Calculated properties

DFT-r2SCAN gives HfCo₃B [Pm3̄m] an avg. Bader vol. (Hf) of 12.6 Å^3, an avg. Bader vol. (Co) of 12.2 Å^3 and an avg. Bader vol. (B) of 7.3 Å^3. HSE06 with spin–orbit coupling gives positive charge carriers (holes) in AgCuCdSiTe₄ [I4̄] an absolute Seebeck coefficient S(T = 900 K) at doping level N = 1e+18 cm⁻³ of 588 μV K⁻¹, an absolute Seebeck coefficient S(T = 900 K) at doping level N = 1e+19 cm⁻³ of 410 μV K⁻¹, an absolute Seebeck coefficient S(T = 900 K) at doping level N = 1e+20 cm⁻³ of 224 μV K⁻¹ and an absolute Seebeck coefficient S(T = 900 K) at doping level N = 1e+21 cm⁻³ of 98 μV K⁻¹. DFT-r2SCAN gives a (102̄)-oriented KBa₃MgTa₃N₈ surface [P2₁/c] a valence band maximum below the vacuum level of 2.72 eV. r²SCAN+U shifted to the HSE06 gap gives In₃CrF₆ [R3̄] a refractive index extrapolated to infinite wavelength of 2.30, an optical dielectric constant of 5.31, an index of refraction n for 589 nm light of 2.75, a birefringence in the long-wavelength limit of 0.215, a 589 nm birefringence of 0.412 and a direct absorption edge (α = 1 μm⁻¹) of 2.14 eV.